Tl2MnF6 (space group P-3m1) | TM | cell volume V: 134.0 Å³ | number of atoms in the cell: 9 | volume per atom: 14.89 Å³
B19 TiPd (space group Pmma) | DFT-LDA | unit cell volume (Z = 2): 58.59 Å³